Calculated properties

We ran r2SCAN and HSE06 on MnRh2Se4 (Fd-3m) and found that its strongest IR peak position is 255 cm⁻¹, its IR intensity of the most intense mode is 151 km/mol, its total IR intensity is 322 km/mol and its wavenumber of the highest-lying longitudinal polar phonon is 258 cm⁻¹. We ran r2SCAN on Ba3Y2O6 (I4/mmm, tetragonal) and found that its strongest IR peak position is 238 cm⁻¹, its IR intensity of the most intense mode is 2386 km/mol, its total IR intensity is 8463 km/mol and its wavenumber of the highest-lying longitudinal polar phonon is 647 cm⁻¹.